Calculated properties

Formula	Space group	Functional	Result
triclinic Re10Ga11Si9	P1	DFT (r2SCAN)	total spin moment per formula unit 0.00 μB
zinc blende CdSe	F-43m	hybrid DFT (HSE06)	magnetic moment 0.00 μB per formula unit